DFT results

r2SCAN+rVV10 gives the Ti(0001)/BaO-ended BaZrO3(001) (cubic perovskite type) interface a spacing of 2.47 Å.
r2SCAN+rVV10 predicts that the Re(0001)/TiO2(101) (rutile structure) interface has a spacing of 1.35 Å.
r2SCAN+rVV10 gives TiN(001) on TiO2(001) (anatase structure) a spacing of 1.86 Å.
r2SCAN+rVV10 predicts that the Ag(001)/WO3(010) (monoclinic tungsten trioxide type) interface has a spacing of 1.73 Å.
r2SCAN+rVV10 gives the Au(001)/AlN(10−10) (wurtzite type) interface a spacing of 2.12 Å.
r2SCAN+rVV10 predicts that the In(101)/LaInO3(100) (orthorhombic perovskite type) interface has a spacing of 2.12 Å.
r2SCAN+rVV10 gives the Tl(0001)/La2SiO5(−101) (X1 oxyorthosilicate type) interface a spacing of 2.40 Å.
r2SCAN+rVV10 predicts that the RuAl(110)/AlF3(10−10) (rhombohedral trifluoride type) interface has a spacing of 2.14 Å.
r2SCAN+rVV10 predicts that the Na(110)/KBr(001) (rock salt type) interface has a spacing of 3.42 Å.
r2SCAN+rVV10 predicts that the Sn(100)/ZnO(11−20) (wurtzite type) interface has a spacing of 2.31 Å.
r2SCAN+rVV10 predicts that the W(110)/HfSiO4(100) (zircon type) interface has a spacing of 1.94 Å.
r2SCAN+rVV10 gives single-layer SnSe on a TaN(100) electrode (remark: the sheet didn't stay whole) a spacing of 2.77 Å and a work function of the contact of 3.16 eV.
r2SCAN+rVV10 gives Sn(100) on ZrO2(001) (baddeleyite structure) a spacing of 2.13 Å.
r2SCAN+rVV10 predicts that single-layer BiOI on a TaN(100) electrode has a spacing of 3.06 Å, a work function of the contact of 3.18 eV and a change of vacuum level on adding the sheet of 0.799 eV.
r2SCAN+rVV10 predicts that Ni(001) on In2O3(110) (bixbyite structure) has a spacing of 1.66 Å.
r2SCAN+rVV10 predicts that the La(111)/MgCO3(10−14) (calcite type) interface has a spacing of 2.53 Å.